Simulation summary

Mo3CrCN3 in Pm
functional: GGA-PBEsol
volume of the conventional unit cell (8 atoms): 75.68 Å³

MnGa2Br2Cl6 in C2/m
functional: r2SCAN+U+rVV10
volume of the conventional unit cell: 602.8 Å³
number of formula units Z: 2